DFT (r2SCAN) gives SrSO4 [P6422, hexagonal] (T/K = 300) a cubic forces at classical thermal displacements percent of harmonic of 13. DFT (r2SCAN) predicts that MgS (magnesium sulfide) [R3m, rhombohedral] has an elastic constant (C11) of 90.8 GPa, an elastic constant (C12) of 49.6 GPa, an elastic constant (C13) of 41.7 GPa, an elastic constant (C33) of 91.2 GPa, an elastic constant (C44) of 19.6 GPa and an elastic constant (C14) of 2.1 GPa. r2SCAN with HSE06 band edges predicts that the Li_i defect in Na2Li(NH2)3 [P42/m, tetragonal] (host decomposition products as atomic reservoirs) has a formation energy with Fermi level in mid gap of -0.46 eV. DFT (PBEsol) gives Ta3Cr intermetallic [P4/mmm, tetragonal] a volume of 16.1 Å³/atom. hybrid DFT (HSE06) predicts that the (100) facet of Sr2Ga2O5 (strontium gallium oxide) [Pbca, orthorhombic] (top layer half a layer of Sr2O2, then Ga, O, O, O, Ga, SrO, SrO, Ga, O, O, O, Ga, Sr2O2 and Ga, from the bulk band edges) has a surface ionization energy of 5.96 eV. DFT (r2SCAN) predicts that SrCaCu4O6 (strontium calcium copper oxide) [P21/m, monoclinic] has a volume of 13.1 Å³/atom. DFT (r2SCAN) gives ScAgGa intermetallic [P63/mmc, hexagonal] a unscreened plasma energy of free electrons of 5.30 eV, a least unscreened plasma energy over polarisations of 4.27 eV, a lowest plasmon of 12.77 eV, a plasmonic quality −ε1/ε2 at 633 nm of 0.39, a sunlight absorbed by an opaque piece of 43 % and a daylight through a 10 nm film of 37 %. DFT (r2SCAN) predicts that La5Y3O12 (lanthanum yttrium oxide) [I212121, orthorhombic] (T/K = 600) has a frequency below which heat is carried in 100 nm grains (50%) of 53 cm-1 and a frequency below which heat is carried in 100 nm grains (90%) of 121 cm-1. r2SCAN+U+rVV10 shifted to the HSE06 gap gives KLiFeBr4 (potassium lithium iron bromide) [I-4, tetragonal] a refractive index at 589 nm (across c) of 1.74 and a refractive index at 589 nm (along c) of 1.66. DFT (r2SCAN) predicts that KBPO4F [Cc, monoclinic] has a bulk modulus of 41 GPa. DFT (r2SCAN) predicts that rock-salt YN [Fm-3m] (carriers: holes, per-atom: 0.1) has a superconducting temperature with 0.1 holes per atom in r2SCAN of 0.0 K, a superconducting temperature by anisotropic theory with 0.1 holes per atom in r2SCAN of 0.0 K, an electron-phonon coupling λ with 0.1 holes per atom in r2SCAN of 0.25 and a logarithmic mean energy of the phonons that couple with 0.1 holes per atom in r2SCAN of 34.4 meV. r2SCAN with HSE06 band edges gives the Hf_Ta defect in BaTaF7 (barium tantalum fluoride) [Pa-3, cubic] an emission width at 300 K (electron capture at charge 0) of 0.94 eV. hybrid DFT (HSE06) predicts that SrCaAu2Ga2 intermetallic [P-3m1, trigonal] (+0.75% [1-100] uniaxial strain) has a lowest optical phonon at the zone centre (negative if imaginary) of 58.19 cm⁻¹. r2SCAN+rVV10 gives BaMnS2 (barium manganese sulfide) [P4/nmm, tetragonal] an electron density of states mass of 1.5 m_e, an effective density of conduction states at 300 K of 4.8e+19 per cm³, a distance to the next conduction band of its spin of 0.02 eV, a hole mass of 0.73 m_e, a hole density of states mass of 1.4 m_e and an effective density of valence states at 300 K of 4.4e+19 per cm³. r2SCAN+SOC gives CdBe2F6 (cadmium beryllium fluoride) [C2/c, monoclinic] a valence spin splitting of 0.00 meV, a valence spin splitting coefficient α of 0.00 eV Å, a conduction spin splitting of 0.00 meV and a conduction spin splitting coefficient α of 0.00 eV Å. first-order quasi-harmonic phonons in HSE06 (with r2SCAN's k-mesh correction) gives Ca3GaAs3 (calcium gallium arsenide) [Pnma, orthorhombic] a volume at 300 K with vibrations by HSE06 of 25.07 Å³ per atom and a share of the positive part of the expansion at 300 K that modes with a negative Grüneisen parameter cancel, by HSE06 of 0.00 %. DFT (r2SCAN) predicts that Ca2MgCrN4 (calcium magnesium chromium nitride) [Pmn21, orthorhombic] has an energy above hull of 106 meV/atom, a cohesive energy of 4.54 eV/atom and a density of 3.07 g/cm³. r2SCAN+U predicts that BaFe2(P2O7)2 [C2/c] has a magnetic moment of 0.00 μB/atom. DFT (r2SCAN) predicts that Mg5Ga3 intermetallic [Cmmm, orthorhombic] has a states at the Fermi level of 0.32 per eV per atom. r2SCAN+rVV10 gives Ta2S8I [I422, tetragonal] a field gradient Vzz (I) of -23.8 ×10²¹ V/m², a field gradient's asymmetry (I) of 0.00, a quadrupole coupling size (I) of 397 MHz and a highest NQR line (I) of 119 MHz. DFT (r2SCAN) predicts that ScZr2Si2 (scandium zirconium silicide) [P4/mbm, tetragonal] has an interband ε2 (3 eV) of 14 and an interband ε2 (5 eV) of 10. DFT (r2SCAN) predicts that Sc3Pt2Ga intermetallic [P4/mmm, tetragonal] (remark: metallic, and in good metals electrons carry most of the heat) has a bulk over shear modulus of 2.53, a longitudinal sound speed of 4.50 km/s, a transverse sound speed of 2.29 km/s, a mean sound speed of 2.56 km/s, a Debye temperature of 291 K and a minimum lattice thermal conductivity of 0.73 W/(m K). DFT (r2SCAN) gives Y2CrNiSi2C [Cm, monoclinic] an elastic constant (C44) of 108 GPa, an elastic constant (C55) of 72.6 GPa, an elastic constant (C66) of 75.1 GPa, an elastic constant (C15) of 15.6 GPa, an elastic constant (C25) of 6.1 GPa and an elastic constant (C35) of -17.1 GPa. DFT (r2SCAN) gives Pd8Si2As [C2/m, monoclinic] a resistivity times mean free path along worst axis of 19.5 ×10⁻¹⁶ Ω m².